Simulation summary

## Ge<sub>6</sub>Ho<sub>2</sub>Ni (Amm2, orthorhombic)
r2SCAN results
nickel electric field gradient (V<sub>zz</sub>): -3.05 ×10²¹ V/m²
(V<sub>xx</sub> − V<sub>yy</sub>)/V<sub>zz</sub> at the Ni site: 0.36
magnitude of the Ni quadrupole coupling constant: 11.9 MHz
highest NQR transition frequency for Ni: 6.09 MHz